First-principles data

Crystal; Space group; Theory; Result
UZr₅C₆; C2/m; DFT-r2SCAN; "unit-cell volume (Z = 2) 323.3 Å³; volume per atom 13.47 Å³"
1T-TiSe2; P-3m1; r²SCAN+D3(BJ); cell volume (Z = 1) 65.30 Å³
Al₈P₅Sb₃; Amm2; DFT-HSE06; "unit cell volume 751.8 Å³; number of formula units Z 2"
Cu₂Au; Cmmm; DFT-r2SCAN; unit cell volume (12 atoms) 162.7 Å³